DFT results

- Cd5ZnTe2S2Se2 (space group Cm): HSE ΔE_mix vs. Cm Cd5ZnS4Se2 and Cm Cd5ZnTe4Se2 23.95 meV atom⁻¹